MACE-MPA-0 (machine-learned potential) gives HfCu$_{3}$S$_{4}$ in P-43m, #215 a minimum optical phonon frequency ω$_{min}$ at the Γ point (imaginary modes negative) of 67.52 cm^-1. PBEsol + spin-orbit coupling predicts that Pt7Sb in Fm-3m has a ρ(300 K) of 53 uOhm cm. r²SCAN predicts that Sc$_{2}$IrGa$_{3}$ in P6$_{3}$/mmc, #194 has an ε″ (interband, 3 eV) of 15 and an ε″ (interband, 5 eV) of 12. PET-MAD-S 1.6 (machine-learned potential) predicts that TaMo2N3 in R32 has a shear modulus (VRH average) of 117.8 GPa, a VRH Young's modulus of 303.1 GPa, an elastic stiffness coefficient c$_{11}$ of 395.3 GPa, an elastic stiffness coefficient c$_{12}$ of 161.6 GPa, an elastic stiffness coefficient c$_{13}$ of 138.3 GPa and an elastic stiffness coefficient c$_{33}$ of 461.5 GPa. RPA+ on HSE06's orbitals predicts that diffusion of interstitial Ar in zircon-type hafnium silicate (q=0) (remark: In this method r2SCAN's two structures are level within 0.03 eV, so they probably aren't its own minimum and saddle, and its own barrier may be higher; this method missed its lab check) has a migration energy E$_{m}$ parallel to [0 0 1] of 0.02 eV. r2SCAN+SOC gives ZrCuAg in P4/nmm, #129 (same cell size and shape as ZrPdAg) an electronic density of states near the Fermi level (within about 0.2 eV) of 0.502 states/eV per atom. r2SCAN+rVV10 gives CoNSe in C2/m, #12 a volume dependence of the magnetic moment, ∂ln m/∂ln V of 0.39 and a bulk modulus of elasticity of 11.0 GPa. optB88-vdW predicts that Ba$_{2}$SrTi$_{3}$O$_{9}$ in Cm, #8 (+1.5% shear deformation between [001] and [100]) has a directionally averaged hole effective mass (harmonic mean) of 1.203 m0. r2SCAN+rVV10 predicts that hexagonal WS$_{2}$(0001) covered by hexagonal TaS$_{2}$(0001) has a shortest interatomic distance across the interface of 3.48 Å and an interface dipole potential of 0.694 eV. r2SCAN+U predicts that BiCrO3 in R3c has an effective mass of electrons of 0.56 m0. PET-OMat-S (machine-learned potential) gives CaAuInGa in C2/m, #12 a bulk modulus K of 56 GPa. GGA-PBEsol predicts that Au$_{2}$ZnSiS$_{3}$Se in Cm, #8 (remark: doubtful: it relaxed to a cell whose proportions differ from the given one's by over 8%) has a bulk modulus K of 40 GPa. r²SCAN predicts that Ca$_{2}$Ir$_{2}$InAl$_{3}$ in Cm, #8 has a bulk modulus K of 64 GPa. r2SCAN+D3(BJ) predicts that C$_{26}$H$_{10}$N$_{4}$ in P-1, #2 has a minimum optical phonon frequency ω$_{min}$ at the Γ point (imaginary modes negative) of 44.16 cm^-1. r2SCAN+rVV10 predicts that C$_{12}$H$_{13}$CdCl$_{2}$N$_{5}$ in P-1, #2 has a ΔE$_{hull}$ of 217 meV per atom, a cohesive energy of the solid of 4.71 eV/atom and a ρ$_{calc}$ of 1.97 g/cm³. r²SCAN predicts that Na2LaO6I in R-3 (+2% biaxial strain in the (11-20) plane, other dimensions held) has an average nearest-neighbour interatomic distance of 2.049 Å, a shortest center-to-vertex distance in the La coordination polyhedron of 2.396 Å and a distance from La to its farthest first-shell neighbor of 2.429 Å. r2SCAN+U+rVV10 predicts that monoclinic chromium(III) chloride has an rms atomic displacement of chromium per Cartesian direction at 298 K of 0.103 Å and an rms atomic displacement of chlorine per Cartesian direction at 298 K of 0.121 Å. r2SCAN+rVV10 shifted to the HSE06 gap predicts that C$_{20}$H$_{24}$CuN$_{18}$O$_{8}$ in P-1, #2 has a n(0) of 1.67, a high-frequency dielectric constant ε$_{∞}$ of 2.77, a 589 nm refractive index of 1.69, a Δn(λ → ∞) of 0.128, a birefringence Δn at 589 nm of 0.136 and an Abbe no. of 45. r²SCAN predicts that Ca$_{2}$Al$_{3}$O$_{6}$F in P-1, #2 has a m$_{e}$* (DOS) of 0.47 m0, an effective conduction band density of states (300 K) of 8e+18 per cm³, an energy separation between the two lowest conduction bands of 0.84 eV, a m$_{h}$ of 13 m0, a valence band DOS mass of 11 m0 and a N$_{v}$ at 300 K of 8.7e+20 per cm³. r²SCAN predicts that the neutral Se vacancy (V$_{\mathrm{Se}}$) in ordered MgSe$_{0.8}$S$_{0.2}$ in Immm, #71 (Wyckoff position 4j (0.5, 0, 0.3), Se-rich limit) has a ΔE$_{f}$ without atomic relaxation of 4.55 eV and a change in total magnetic moment of 0.0 μB. r²SCAN gives MgCdY6Si4 in P4/mmm (remark: without LO-TO splitting) a highest Γ-point phonon frequency of 233 cm^-1. r²SCAN predicts that Hf$_{2}$Co$_{3}$Zn in R-3m, #166 has an ε″ (interband, 0.5 eV) of 66, an ε″ (interband, 0.75 eV) of 50, an ε″ (interband, 1 eV) of 37, an ε″ (interband, 1.25 eV) of 36, an ε″ (interband, 1.5 eV) of 30 and an ε″ (interband, 2 eV) of 24. r2SCAN+rVV10 predicts that KTlCaBr$_{6}$ in P-31c, #163 has an average Bader volume of K of 22.2 Å³, an average Bader volume of Tl of 19.5 Å³, an average Bader volume of Ca of 13.7 Å³ and an average Bader volume of Br of 42.1 Å³. r²SCAN gives the (211) surface of NbV3C2 in Imma a WF of 3.5 eV.